DFT results

ScZrCr₄ (I4̄m2, no. 119) / r2SCAN meta-GGA / reflectance (450 nm): 49 % / reflectance (550 nm): 51 % / reflectance (633 nm): 53 % / reflectance (650 nm): 53 %
VRh₅Zn₄ (P4/mmm, no. 123) / r2SCAN meta-GGA / states at the Fermi level: 0.55 per eV per atom
Pt₃V₂Se₈ (Pbam, no. 55) / r2SCAN meta-GGA / electron effective mass: 1.50 electron masses
nitrosyl bromide (P2₁/c, no. 14) / r²SCAN+rVV10 / energy above hull: 177 meV/atom / cohesive energy: 2.99 eV/atom / density: 3.04 g/cm³
Cs3SO4F (P-43m) / MS2 / formation energy: -2.12 eV per atom
PBr₂ (P1̄, no. 2) / r²SCAN+D3(BJ) / calculated smallest direct gap: 2.294 eV
FeCoGaAl (Pmmm, no. 47) / r2SCAN meta-GGA / plasma frequency: 4.20 eV / rms Fermi velocity: 4.44 ×10⁵ m/s / resistivity times mean free path: 13.7 ×10⁻¹⁶ Ω m² / lowest plasma frequency: 3.94 eV / highest plasma frequency: 4.33 eV / resistivity times mean free path along best axis: 12.1 ×10⁻¹⁶ Ω m²
Y₆AgGe₂S₁₄ (P1, no. 1) / r2SCAN meta-GGA / electrons per atom (filled shells, S 3p): 4.7 / band centre from the valence band top (filled shells, S 3p): -2.59 eV
orthorhombic AgCNS, +3% (001) biaxial strain, out-of-plane dimension fixed / GGA-PBEsol / electron effective mass: 0.67 electron masses
ScPt4Al3 (R-3m), (11-20) surface, 10.7 Å film / HSE12s / calculated band gap: 0.00 eV
Mg2Ni3Cu (R-3m) / r2SCAN meta-GGA / elastic constant (C11): 217 GPa / elastic constant (C12): 92.6 GPa / elastic constant (C13): 80.6 GPa / elastic constant (C33): 222 GPa / elastic constant (C44): 59.3 GPa / elastic constant (C14): 12.6 GPa
Mg₄MnTe₄Se (I4̄, no. 82), (110) surface plane, terminated by half a layer of Mn over Te, from the bulk band edges / r²SCAN+rVV10 / surface ionization energy: 6.86 eV
β-ditin pyrophosphate / r2SCAN meta-GGA / isochoric specific heat at 298 K: 0.455 J/(g K)
PuCl₂F (R3m, no. 160) / r²SCAN+rVV10 / magnetisation: 0.64 T
AgSb₂O₆ (C2/m, no. 12) / r2SCAN meta-GGA / Curie Weiss temperature: -125 K
CsGaVF₆ (P312, no. 149) / r²SCAN+U / field gradient Vzz (Cs): -12.5 ×10²¹ V/m² / field gradient's asymmetry (Cs): 0.00 / quadrupole coupling size (Cs): 1.03 MHz / highest NQR line (Cs): 0.222 MHz / field gradient Vzz (Ga): 1.00 ×10²¹ V/m² / field gradient's asymmetry (Ga): 0.00